First-principles data

compound  space group  system  experimental value  method  remark  formation energy per atom [eV atom⁻¹]
1:2 ordered perovskite Ba3MgNb2O9  -  -  -  PBE  -  -2.92
Rb2KSiHS3  Cm  -  -  LDA  -  -1.05
ordered In0.5Ga0.5Se  R3m  -  -  r2SCAN+rVV10  -  -0.64
Pd2Ge  Pnma  -  -  PET-OMat-S (machine-learned potential)  -  -0.52
ScPtC  F-43m  -  -  r2SCAN  -  -0.17
Pd2B  I41/amd  -  -  r2SCAN  -  -0.12
WAlC2  P3m1  -  -  revTPSS  doubtful: it includes the strain energy of another functional's geometry  0.32
CsNaHfF6  F-43m  -  -  r2SCAN+rVV10  -  -3.68
Cs2MgTi5O12  C2  -  -  r2SCAN+rVV10  -  -3.20
Li3Ba4Ge3As2  Pmm2  -  -  r2SCAN  -  -0.86
HfNbC2  P4/mmm  -  -  r2SCAN  -  -0.92
Ti3O4F4  Cmmm  -  -  r2SCAN  -  -3.44
Ti2CuGa  P4/mmm  -  -  vdW-DF  -  -0.22
Ta2NbB3S2  P3m1  no spin  -  r2SCAN+rVV10  -  -0.91
kalsilite (KAlSiO4)  P63  -  formation enthalpy = -2114.5 kJ/mol (kalsilite, 298 K)  r2SCAN0  -  -3.08
Zr(CN2)2  C2/m  -  -  r2SCAN+rVV10  -  -0.54
zinc-blende MgSe  F-43m  -  MgSe (phase not stated): formation enthalpy = -272.9 kJ/mol  PBEsol  -  -1.21
Bi3O2SCl3  P4mm  -  -  r2SCAN+rVV10  -  -1.21
GaAl2AsP2  P3m1  -  -  PBEsol  -  -0.46
LiCaSb  Pnma  -  -  r2SCAN  -  -1.11
Cu2Co9O11  P-3m1  -  -  r2SCAN+U  -  -1.12
ThUO4  I4/mcm  -  -  r2SCAN  -  -3.94
CrTiSiO5  P-1  -  -  r2SCAN+U  -  -2.90
PtSi2O6  P42/mnm  -  -  r2SCAN+rVV10  -  -2.15